Computed values

Compound  Symmetry  System  Functional  Remark  Phonon thermal conductivity in the a direction inside one 100 nm grain [W/mK]  b-axis lattice thermal conductivity of a single 100 nm grain [W/mK]  Grain-interior phonon thermal conductivity parallel to c at 100 nm grain size [W/mK]
triclinic Al$_{2}$MnSe$_{3}$S  P1, no. 1  calculated at 300 K  DFT (r2SCAN)  -  3.2  3.3  4.0
monoclinic Sr$_{2}$CuP$_{2}$O$_{8}$  C2/m, no. 12  calculated at 300 K  DFT (r2SCAN)  -  2.3  2.9  2.0
monoclinic Ca$_{2}$SrBa$_{3}$Te$_{6}$  C2/m, no. 12  calculated at 300 K  r²SCAN+rVV10  -  2.7  2.9  2.9
triclinic GaPSe$_{3}$S  P1, no. 1  calculated at 300 K  r²SCAN+rVV10  -  2.4  2.4  2.9
2H-PbI$_{2}$  -  calculated at 300 K  r²SCAN+rVV10  -  0.82  0.82  0.37
monoclinic InMgAgSe$_{3}$  Cm, no. 8  calculated at 300 K  r²SCAN+rVV10  -  0.65  1.2  0.60
rhombohedral AlInF$_{6}$  R-3, no. 148  calculated at 600 K  DFT (r2SCAN)  -  2.3  2.3  3.0
marcasite-type NiSe$_{2}$  Pnnm, no. 58  calculated at 600 K  DFT (r2SCAN)  -  3.6  3.9  4.6
tetragonal ZrGeO$_{4}$  I4$_{1}$/amd, no. 141  calculated at 300 K  DFT (r2SCAN)  -  8.8  8.8  11
hexagonal Y$_{6}$Ca$_{2}$BaO$_{12}$  P-6, no. 174  calculated at 300 K  DFT (r2SCAN)  -  1.6  1.6  4.8
monoclinic Ca$_{6}$Se$_{5}$  C2/m, no. 12  calculated at 300 K  r²SCAN+rVV10  -  4.4  4.0  4.4
monoclinic Au$_{2}$Ba$_{4}$AsP  P2/m, no. 10  calculated at 300 K  r²SCAN+rVV10  -  0.98  1.2  1.2
orthorhombic Fe$_{3}$CaO$_{5}$  Cmcm, no. 63  calculated at 300 K  r²SCAN+U  -  6.0  3.8  3.4
monoclinic Cr$_{5}$NiS$_{8}$  P2/m, no. 10  calculated at 300 K  DFT (r2SCAN)  metallic, and in good metals electrons carry most of the heat; the lattice part leaves out scattering by electrons, so may be too high  3.3  5.3  2.4
MnTiGeO6  P42nm  at 300 K  r²SCAN+U  -  10  10  12
triclinic Zr$_{3}$Y$_{4}$O$_{12}$  P-1, no. 2  calculated at 600 K  DFT (r2SCAN)  -  2.7  3.1  2.5